First-principles data

compound & space group & theory & remark & total magnetic moment [μB/formula unit] \\
\hline
trigonal Ba1 In1 O6 Os1 & P312 & DFT (r2SCAN) & - & 0.00 \\
B2 CoFe & Pm-3m & DFT (LDA) & - & 4.32 \\
Fe2GaB2 & Cmmm & hybrid DFT (HSE06) & - & 3.39 \\
monoclinic Co6 Fe3 Ni1 Pd5 & Cm & DFT (r2SCAN) & another spin order may be lower & 22.44 \\
orthorhombic Mg2SiO4 (magnesium orthosilicate) & Cmc21 & DFT (r2SCAN) & - & 0.00 \\
tetragonal Fe1 O6 Sr2 Ta1 & P4/mmm & DFT-PBEsol & other calculations of this phase find no net moment & 3.48 \\
rhombohedral In2 N2 Sr1 & R-3m & DFT (r2SCAN) & - & 0.00 \\
NaMgMnGe2 & P4/nmm & DFT (r2SCAN) & - & 0.00 \\
trigonal Sc2O2S (scandium oxysulfide) & P-3m1 & DFT (r2SCAN) & - & 0.00 \\
tetragonal F8 Na2 U1 & I4/mmm & DFT (r2SCAN) & - & 0.00 \\
CaSnI4 & Pmma & optB86b-vdW & - & 0.00 \\
tetragonal Co1 Fe2 Mn1 Ni6 Pd6 & I4mm & LAK & another spin order may be lower & 18.97 \\
LaOs2 & P63/mmc & HSEsol & - & 0.31 \\
Hf2AlN MAX phase & - & DFT (LDA) & - & 0.00 \\
hexagonal FeSe (ferrous selenide) & P63mc & r2SCAN+rVV10 & another spin order may be lower & 2.65 \\
rhombohedral K1 Pr1 Te2 & R-3m & r2SCAN+rVV10 & 4f moments left out & 0.00 \\